{"compound": "tetragonal NbTaO₄", "space_group": "P4̄2₁m", "method": "GGA-PBEsol", "unit cell volume [Å³]": 140.1, "number of atoms in the cell": 12}
{"compound": "paraelectric SnPS₃", "method": "GGA-PBE", "unit cell volume (20 atoms) [Å³]": 485.5}
{"compound": "tetragonal PtMgBaK₃", "space_group": "P4/nmm", "method": "r2SCAN meta-GGA", "unit cell volume (12 atoms) [Å³]": 612.6}
{"compound": "monoclinic Zn₂GeSiN₄", "space_group": "P2₁", "method": "PET-OMat-S (machine-learned potential)", "unit cell volume [Å³]": 178.2, "number of formula units Z": 2}
{"compound": "Hf2TiIr2PdZnIn2", "space_group": "Amm2", "method": "PET-MAD-S 1.6 (machine-learned potential)", "unit cell volume [Å³]": 313.7, "number of atoms in the cell": 18, "volume per atom [Å³]": 17.43}
{"compound": "trigonal Mo₁₀Si₆C", "space_group": "P3̄1m", "method": "PET-OMat-S (machine-learned potential)", "unit cell volume (17 atoms) [Å³]": 237.0}
{"compound": "PaHf2O2N3", "space_group": "Cmcm", "method": "HSE06 hybrid DFT", "unit cell volume (Z = 4) [Å³]": 481.0, "volume per atom [Å³]": 15.03}
{"compound": "tetragonal NiSrGe₃", "space_group": "I4mm", "method": "PET-OMat-S (machine-learned potential)", "unit cell volume (10 atoms) [Å³]": 194.9}